LuBi2O4Cl (space group P4/mmm) by r²SCAN → lowest zone-center optical phonon frequency (negative if imaginary) 57.94 cm-1
Rh1 Ti4 (space group R-3m) by PBEsol → lowest zone-center optical phonon frequency (negative if imaginary) 165.2 cm-1, phonon contribution to the basal-plane electrical resistivity at 300 K 50.31 μΩ·cm, phonon-limited resistivity along the c axis at 300 K 59.43 μΩ·cm, EPC constant λ 0.643, electron mean free path (EMFP) at 300 K 2.548 nm
Nb5Cu (space group Cmmm), on the lattice of V5Cu by PBEsol → lowest zone-center optical phonon frequency (negative if imaginary) 138.1 cm-1
C$_4$H$_2$N$_2$O$_4$ (space group P2$_1$/c), pressurized to 6 GPa by rVV10 → lowest zone-center optical phonon frequency (negative if imaginary) 109.8 cm-1
Ge1 Mo1 Si1 (space group P3$_2$12), +1.5% biaxial strain in (0001), no Poisson relaxation by PBEsol → lowest zone-center optical phonon frequency (negative if imaginary) 144.9 cm-1
As2 Te5 (space group C2/m) by rVV10 → lowest zone-center optical phonon frequency (negative if imaginary) 32.74 cm-1
H3 I1 Si1 (space group Cmc2$_1$), pressurized to 4 GPa by HSE06+D3 → lowest zone-center optical phonon frequency (negative if imaginary) 34.64 cm-1
Ga2 Ge1 Se1 (space group I-42d), pressurized to 6 GPa by MACE-MPA-0+D3(BJ) (machine-learned potential) → lowest zone-center optical phonon frequency (negative if imaginary) 22.48 cm-1